According to DFT-r2SCAN, the (01$\bar{1}$2) surface of Pb$_{3}$Sb$_{4}$O$_{9}$ (R3c) (remark: may be polar) has a surface energy of 0.35 J/m2. According to DFT-r2SCAN, austinite (calcium zinc arsenate hydroxide) has a strongest infrared line of 3418 cm-1, a strongest infrared line's intensity of 1392 km/mol, a total infrared intensity of 6026 km/mol and a highest polar longitudinal frequency of 3451 cm-1. At the r2SCAN+U+rVV10 level, MnMoTeO6 (P21212) shows a net magnetic moment of 0.00 μB/atom. At the DFT-r2SCAN level, CaAu$_{9}$Al$_{2}$ (I4$_{1}$/amd) shows an electrons per atom (filled shells, Au 5d) of 9.7, a band centre from the Fermi level (filled shells, Au 5d) of -4.86 eV, an electrons per atom (filled shells, Al 3p) of 2.6 and a band centre from the Fermi level (filled shells, Al 3p) of -4.43 eV.